Computed values

| crystal | theory | remark | vibrational entropy S_vib at room temperature [k_B per atom] | zero-point vibrational energy [meV per atom] |
|---|---|---|---|---|
| amorphous Al-Si-B-O-N (cation ratio Al:Si:B = 62:21:17, N/(N+O) = 0.47) | r2SCAN+rVV10 | a learned potential made the glass | 1.41 | 104 |
| amorphous Ta0.73La0.27Ox | r2SCAN+rVV10 | a learned potential made the glass | 2.62 | 67.4 |
| amorphous Ta0.42Hf0.39Al0.19Ox | r2SCAN+rVV10 | a learned potential made the glass | 2.32 | 73.3 |
| amorphous germanium-antimony-tellurium (14.3 at.% Ge, 28.6 at.% Sb and 57.1 at.% Te) | r2SCAN+rVV10 | a learned potential made the glass | 5.94 | 17.7 |
| amorphous Si66Ca34 oxynitride with 59% N | r2SCAN+rVV10 | a learned potential made the glass | 1.73 | 94.5 |
| amorphous Si72Y28 oxynitride with 10% N | r2SCAN+rVV10 | a learned potential made the glass | 1.85 | 94.1 |
| amorphous Zr0.5Hf0.3La0.2Ox | r2SCAN+rVV10 | a learned potential made the glass | 2.51 | 64.2 |
| amorphous Hf0.7Al0.23Ta0.07Ox | r2SCAN+rVV10 | a learned potential made the glass | 2.27 | 72.5 |
| amorphous Mg35Si30B27Al8 oxynitride with 20% N | r2SCAN+rVV10 | a learned potential made the glass | 1.64 | 102 |
| amorphous Al0.7Mg0.24Y0.06Ox | r2SCAN+rVV10 | a learned potential made the glass | 1.71 | 85.7 |
| amorphous zirconium silicon hafnium oxide (Si/(Zr+Si+Hf) = 0.35, Hf/(Zr+Si+Hf) = 0.11) | r2SCAN+rVV10 | a learned potential made the glass | 2.08 | 80.7 |
| amorphous Si0.5La0.4B0.1Ox | r2SCAN+rVV10 | a learned potential made the glass | 2.23 | 86.6 |
| amorphous Zr0.46Hf0.31Ta0.23Ox | r2SCAN+rVV10 | a learned potential made the glass | 2.35 | 69.3 |
| amorphous Si0.58Ca0.16Ti0.15Al0.11Ox | r2SCAN+rVV10 | a learned potential made the glass | 1.86 | 93.1 |
| amorphous Ge21Te50Se29 | r2SCAN+rVV10 | a learned potential made the glass | 5.52 | 22.5 |
| amorphous Ge–Sb–Se–S (7 at.% Ge, 35 at.% Sb, 8 at.% Se and 50 at.% S) | r2SCAN+rVV10 | a learned potential made the glass | 4.52 | 32.0 |
| amorphous Al-Hf-Si-Zr-O-N (cation ratio Al:Hf:Si:Zr = 48:42:5:5, N/(N+O) = 0.33) | r2SCAN+rVV10 | a learned potential made the glass | 2.01 | 80.5 |
| amorphous W–Zr (68 at.% W and 32 at.% Zr) | r²SCAN | a learned potential made the glass | 4.64 | 25.2 |
| amorphous silicon-boron-nitrogen (24 at.% Si, 67 at.% B and 9 at.% N, 2.292 g/cm3) | r2SCAN+rVV10 | a learned potential made the glass | 1.34 | 103 |
| amorphous Si-B-O-N (cation ratio Si:B = 85:15, N/(N+O) = 0.85) | r2SCAN+rVV10 | a learned potential made the glass | 1.187 | 115 |
| amorphous Ta0.58Y0.34Zr0.08Ox | r2SCAN+rVV10 | a learned potential made the glass | 2.44 | 68.8 |
| amorphous Sn0.53Zn0.22Si0.15In0.1Ox | r2SCAN+rVV10 | a learned potential made the glass | 2.36 | 71.9 |
| amorphous Fe–Ni–B (65 at.% Fe, 19 at.% Ni and 16 at.% B) | r²SCAN | a learned potential made the glass | 3.19 | 45.7 |
| amorphous Fe–Si–B (80 at.% Fe, 7 at.% Si and 13 at.% B) | r²SCAN | a learned potential made the glass | 3.07 | 46.6 |
| amorphous Zr–Ti (67 at.% Zr and 33 at.% Ti) | r²SCAN | a learned potential made the glass; some cells are partly ordered | 4.56 | 26.5 |
| amorphous Ge–Te (45 at.% Ge and 55 at.% Te) | r2SCAN+rVV10 | a learned potential made the glass | 5.56 | 20.4 |
| amorphous silicon germanium zirconium oxide (Ge/(Si+Ge+Zr) = 0.25, Zr/(Si+Ge+Zr) = 0.12) | r2SCAN+rVV10 | a learned potential made the glass; the cells have voids | 1.94 | 94.0 |
| amorphous Co–Zr–Si–B (56 at.% Co, 15 at.% Zr, 16 at.% Si and 13 at.% B) | r²SCAN | a learned potential made the glass | 3.08 | 47.6 |
| amorphous Si-Ca-O-N (cation ratio Si:Ca = 68:32, N/(N+O) = 0.58) | r2SCAN+rVV10 | a learned potential made the glass | 1.70 | 95.5 |
| amorphous Si0.863N0.138:H (20 at.% H, 2.355 g/cm3) | r2SCAN+rVV10 | a learned potential made the glass | 1.88 | 101 |
| amorphous Si0.672N0.328:H (36 at.% H, 2.066 g/cm3) | r2SCAN+rVV10 | a learned potential made the glass | 1.41 | 138 |
| amorphous Ga0.29Sn0.28In0.22Zn0.21Ox | r2SCAN+rVV10 | a learned potential made the glass | 2.50 | 65.7 |